Formula  Space group  Case  Functional  Remark  Magnetic moment per atom [μB per atom]
orthorhombic B2 Ba2 Hg1 O6  No. 60  -  r2SCAN0  -  0.00
MnRuCu3As  Pmc21  -  r2SCAN  the magnetic order is undecided  0.69
monoclinic Bi2 Rh1 S4  No. 12  -  r2SCAN  -  0.00
1T-hafnium(IV) telluride  -  -  r2SCAN  -  0.00
tetragonal Sn1 Zr2  No. 129  -  r2SCAN  -  0.00
rhombohedral S1 Sb2 Se2  No. 166  -  r2SCAN+rVV10  -  0.00
monoclinic Al3 C3 Mn4 Zr2  No. 15  -  r2SCAN  -  0.00
YCr2MoO6  R3  -  r2SCAN+U  -  0.30
tetragonal Au1 Ba2 Cu1 O4  No. 123  -  optB86b-vdW  -  0.00
orthorhombic Ag1 Ga1 Se1 Te1  No. 24  -  r2SCAN  -  0.00
tetragonal Al1 Pu3  No. 99  +3.6% biaxial strain in the (001) plane, other dimensions held  PBEsol  -  0.00
Ta8Fe16Zn3Ge5  P4/mmm  -  r2SCAN  -  0.00